Calculated properties

At the r²SCAN level, Li3Pd2Sn (Fddd) shows a 4d orbital population per Pd atom (occupied states) of 9.5, an occupied Pd 4d band center relative to the Fermi level of -3.04 eV, a 5s orbital population per Sn atom (occupied states) of 1.4, an occupied Sn 5s band center relative to the Fermi level of -8.02 eV, a 5p orbital population per Sn atom (occupied states) of 3.3 and an occupied Sn 5p band center relative to the Fermi level of -2.98 eV. According to r²SCAN, ScIrGa3 (Pm-3m) has a 4p orbital population per Ga atom (occupied states) of 2.2 and an occupied Ga 4p band center relative to the Fermi level of -4.14 eV. At the r2SCAN+rVV10 level, Rb3Sc3HfSe8 (R-3m) shows a 4p orbital population per Rb atom (occupied states) of 6.0, a mean energy of the filled rubidium 4p states measured from the valence band edge of -11.04 eV, a 3d orbital population per Sc atom (occupied states) of 1.6, a 5d orbital population per Hf atom (occupied states) of 2.6, a 4p orbital population per Se atom (occupied states) of 4.9 and a mean energy of the filled selenium 4p states measured from the valence band edge of -2.11 eV. At the r2SCAN+U level, MnGeO3 (C2/c) shows a 3d orbital population per Mn atom (occupied states) of 5.2, a mean energy of the filled manganese 3d states measured from the valence band edge of -2.48 eV, a 4s orbital population per Ge atom (occupied states) of 0.5, a mean energy of the filled germanium 4s states measured from the valence band edge of -8.95 eV, a 4p orbital population per Ge atom (occupied states) of 1.0 and a mean energy of the filled germanium 4p states measured from the valence band edge of -5.86 eV. At the r²SCAN level, spinel MgSc2Se4 (Fd-3m) shows a 3d orbital population per Sc atom (occupied states) of 1.6, a 4p orbital population per Se atom (occupied states) of 5.0 and a mean energy of the filled selenium 4p states measured from the valence band edge of -2.05 eV. At the r²SCAN level, Pd5AuAs2 (Immm) shows a 4p orbital population per As atom (occupied states) of 3.4 and an occupied As 4p band center relative to the Fermi level of -4.64 eV. According to r2SCAN+rVV10, C6H18CoHgN4Sb2Se5 (P-1) has a 3d orbital population per Co atom (occupied states) of 7.3, a mean energy of the filled cobalt 3d states measured from the valence band edge of -2.25 eV, a 5s orbital population per Sb atom (occupied states) of 1.8, a mean energy of the filled antimony 5s states measured from the valence band edge of -8.50 eV, a 5p orbital population per Sb atom (occupied states) of 2.3 and a mean energy of the filled antimony 5p states measured from the valence band edge of -3.05 eV. At the r2SCAN+rVV10 level, C4H16Cl4CuN2O2 (C2/c) shows a 2p orbital population per N atom (occupied states) of 3.6, a mean energy of the filled nitrogen 2p states measured from the valence band edge of -7.37 eV, a 1s orbital population per H atom (occupied states) of 0.5, a mean energy of the filled hydrogen 1s states measured from the valence band edge of -6.07 eV, a 3d orbital population per Cu atom (occupied states) of 9.3 and a mean energy of the filled copper 3d states measured from the valence band edge of -1.79 eV. According to r2SCAN+U, Cs4UGe8O20 (P21/c) has a 4s orbital population per Ge atom (occupied states) of 0.5, a mean energy of the filled germanium 4s states measured from the valence band edge of -9.60 eV, a 4p orbital population per Ge atom (occupied states) of 1.0, a mean energy of the filled germanium 4p states measured from the valence band edge of -6.46 eV, a 2p orbital population per O atom (occupied states) of 5.0 and a mean energy of the filled oxygen 2p states measured from the valence band edge of -4.65 eV. According to r2SCAN+rVV10, C2H8N8O6 (P-1) has a 2p orbital population per C atom (occupied states) of 2.1, a mean energy of the filled carbon 2p states measured from the valence band edge of -5.58 eV, a 1s orbital population per H atom (occupied states) of 0.4, a mean energy of the filled hydrogen 1s states measured from the valence band edge of -8.06 eV, a 2p orbital population per O atom (occupied states) of 4.5 and a mean energy of the filled oxygen 2p states measured from the valence band edge of -4.04 eV. At the r²SCAN level, La4RhSn (C2/c) shows a 5d orbital population per La atom (occupied states) of 2.2, an occupied La 5d band center relative to the Fermi level of -1.66 eV, a 4f orbital population per La atom (occupied states) of 0.2, an occupied La 4f band center relative to the Fermi level of -1.59 eV, a 4d orbital population per Rh atom (occupied states) of 8.2 and an occupied Rh 4d band center relative to the Fermi level of -3.01 eV. At the r²SCAN level, Sc2RuSn (P4/mmm) shows a 5p orbital population per Sn atom (occupied states) of 3.0 and an occupied Sn 5p band center relative to the Fermi level of -3.03 eV. According to r²SCAN, RhO(PO4) (C2/c) has a 4d orbital population per Rh atom (occupied states) of 6.7, an occupied Rh 4d band center relative to the Fermi level of -4.06 eV, a 3p orbital population per P atom (occupied states) of 1.0, an occupied P 3p band center relative to the Fermi level of -5.69 eV, a 2p orbital population per O atom (occupied states) of 4.8 and an occupied O 2p band center relative to the Fermi level of -3.60 eV. At the r²SCAN level, EuMn2P2 (P-3m1) shows a 5d orbital population per Eu atom (occupied states) of 1.8, a 4f orbital population per Eu atom (occupied states) of 6.8, an occupied Eu 4f band center relative to the Fermi level of -0.27 eV, a 3d orbital population per Mn atom (occupied states) of 5.5, an occupied Mn 3d band center relative to the Fermi level of -3.27 eV and a 3p orbital population per P atom (occupied states) of 4.2. According to r2SCAN+rVV10, Cs3AcBi2Se6 (C2/m) has a 5f orbital population per Ac atom (occupied states) of 0.5, a mean energy of the filled actinium 5f states measured from the valence band edge of -2.62 eV, a 4p orbital population per Se atom (occupied states) of 4.8 and a mean energy of the filled selenium 4p states measured from the valence band edge of -1.22 eV. According to r²SCAN, Zn2InGaO5 (Cm) has a 4s orbital population per Ga atom (occupied states) of 0.5, a mean energy of the filled gallium 4s states measured from the valence band edge of -6.67 eV, a 4p orbital population per Ga atom (occupied states) of 0.8, a mean energy of the filled gallium 4p states measured from the valence band edge of -4.66 eV, a 2p orbital population per O atom (occupied states) of 5.1 and a mean energy of the filled oxygen 2p states measured from the valence band edge of -3.25 eV. According to r²SCAN, La2NiIr3Ge4 (P-4m2) has a 5d orbital population per La atom (occupied states) of 2.2, an occupied La 5d band center relative to the Fermi level of -2.84 eV, a 4f orbital population per La atom (occupied states) of 0.2, an occupied La 4f band center relative to the Fermi level of -1.93 eV, a 3d orbital population per Ni atom (occupied states) of 8.8 and an occupied Ni 3d band center relative to the Fermi level of -2.12 eV. At the r²SCAN level, La2Au2Ge3 (Cmcm) shows a 5d orbital population per La atom (occupied states) of 2.2, an occupied La 5d band center relative to the Fermi level of -2.77 eV, a 4f orbital population per La atom (occupied states) of 0.2, an occupied La 4f band center relative to the Fermi level of -2.15 eV, a 5d orbital population per Au atom (occupied states) of 9.6 and an occupied Au 5d band center relative to the Fermi level of -5.15 eV. At the r2SCAN+rVV10 level, ZnC2S2O6F6 (R-3) shows a 3d orbital population per Zn atom (occupied states) of 10, a mean energy of the filled zinc 3d states measured from the valence band edge of -3.55 eV, a 2p orbital population per C atom (occupied states) of 1.4, a mean energy of the filled carbon 2p states measured from the valence band edge of -7.57 eV, a 3p orbital population per S atom (occupied states) of 1.4 and a mean energy of the filled sulfur 3p states measured from the valence band edge of -5.91 eV. At the r²SCAN level, ZrCoGe (P-62m) shows a 4d orbital population per Zr atom (occupied states) of 3.2, an occupied Zr 4d band center relative to the Fermi level of -2.62 eV, a 3d orbital population per Co atom (occupied states) of 7.8, an occupied Co 3d band center relative to the Fermi level of -2.19 eV, a 4s orbital population per Ge atom (occupied states) of 1.3 and an occupied Ge 4s band center relative to the Fermi level of -9.56 eV. According to r2SCAN+rVV10, C7H9NO2 (P-1) has a 2p orbital population per N atom (occupied states) of 3.6 and a mean energy of the filled nitrogen 2p states measured from the valence band edge of -3.46 eV. According to r²SCAN, CaAg2Ga5 (Immm) has a 4d orbital population per Ag atom (occupied states) of 9.7, an occupied Ag 4d band center relative to the Fermi level of -5.58 eV, a 4s orbital population per Ga atom (occupied states) of 1.2, an occupied Ga 4s band center relative to the Fermi level of -6.15 eV, a 4p orbital population per Ga atom (occupied states) of 2.2 and an occupied Ga 4p band center relative to the Fermi level of -3.66 eV. According to r2SCAN+rVV10, Cs3Eu2Cl7 (I4/mmm) has a 3p orbital population per Cl atom (occupied states) of 5.6 and a mean energy of the filled chlorine 3p states measured from the valence band edge of -5.36 eV. At the r²SCAN level, Ce2Cu2Cd (C2/m) shows a 5d orbital population per Ce atom (occupied states) of 2.5, an occupied Ce 5d band center relative to the Fermi level of -1.92 eV, a 4f orbital population per Ce atom (occupied states) of 1.2, an occupied Ce 4f band center relative to the Fermi level of -0.34 eV, a 3d orbital population per Cu atom (occupied states) of 9.7 and an occupied Cu 3d band center relative to the Fermi level of -3.35 eV. At the r²SCAN level, ScPa3N6 (Cmc21) shows a 2p orbital population per N atom (occupied states) of 3.8 and a mean energy of the filled nitrogen 2p states measured from the valence band edge of -2.18 eV. According to r²SCAN, PtRhSbO6 (P-31c) has a 5p orbital population per Sb atom (occupied states) of 1.0, a mean energy of the filled antimony 5p states measured from the valence band edge of -6.36 eV, a 2p orbital population per O atom (occupied states) of 4.9 and a mean energy of the filled oxygen 2p states measured from the valence band edge of -4.38 eV. At the r²SCAN level, Pd7Pt3 (C2/m) shows a 4d orbital population per Pd atom (occupied states) of 9.2, an occupied Pd 4d band center relative to the Fermi level of -2.72 eV, a 5d orbital population per Pt atom (occupied states) of 8.9 and an occupied Pt 5d band center relative to the Fermi level of -3.04 eV. According to r2SCAN+rVV10, K2CuNbSe4 (Fddd) has a 3p orbital population per K atom (occupied states) of 6.0, a mean energy of the filled potassium 3p states measured from the valence band edge of -13.71 eV, a 3d orbital population per Cu atom (occupied states) of 9.7, a mean energy of the filled copper 3d states measured from the valence band edge of -1.91 eV, a 4d orbital population per Nb atom (occupied states) of 4.1 and a 4p orbital population per Se atom (occupied states) of 4.7. At the r2SCAN+rVV10 level, K3TlTh2Se6 (C2/m) shows a 5f orbital population per Th atom (occupied states) of 0.6, a mean energy of the filled thorium 5f states measured from the valence band edge of -1.65 eV, a 4p orbital population per Se atom (occupied states) of 4.7 and a mean energy of the filled selenium 4p states measured from the valence band edge of -2.08 eV. According to r²SCAN, In4GaSn (C2/m) has a 5s orbital population per In atom (occupied states) of 1.3, an occupied In 5s band center relative to the Fermi level of -4.78 eV, a 5p orbital population per In atom (occupied states) of 1.7, an occupied In 5p band center relative to the Fermi level of -3.49 eV, a 4s orbital population per Ga atom (occupied states) of 1.2 and an occupied Ga 4s band center relative to the Fermi level of -6.04 eV. At the r²SCAN level, Y2IrGa8 (P4/mmm) shows a 4d orbital population per Y atom (occupied states) of 2.4, an occupied Y 4d band center relative to the Fermi level of -2.87 eV, a 5d orbital population per Ir atom (occupied states) of 8.0, an occupied Ir 5d band center relative to the Fermi level of -3.46 eV, a 4s orbital population per Ga atom (occupied states) of 1.1 and an occupied Ga 4s band center relative to the Fermi level of -6.49 eV. At the r2SCAN+U level, low-temperature tetragonal (LTT) Nd2NiO4 shows a 5d orbital population per Nd atom (occupied states) of 1.3, a mean energy of the filled neodymium 5d states measured from the valence band edge of -3.47 eV, a 3d orbital population per Ni atom (occupied states) of 8.2, a mean energy of the filled nickel 3d states measured from the valence band edge of -2.78 eV, a 2p orbital population per O atom (occupied states) of 5.0 and a mean energy of the filled oxygen 2p states measured from the valence band edge of -2.98 eV.